When orthorhombic KNaNb2Se6 in Cmm2, #35 is calculated with DFT-r2SCAN, the cell volume V is 533.7 Å³ and the number of formula units Z is 2. We ran WC on zinc-blende mercuric oxide and found that its cell volume V is 139.2 Å³, its number of formula units Z is 4 and its volume per atom is 17.39 Å³. When tetragonal SrSnO3 in I4/mcm is calculated with MACE-MPA-0 (machine-learned potential), the cell volume V (Z = 4) is 274.3 Å³. We ran DFT-r2SCAN on Ir2GaGe3 in P-4m2 and found that its cell volume V (Z = 1) is 103.0 Å³.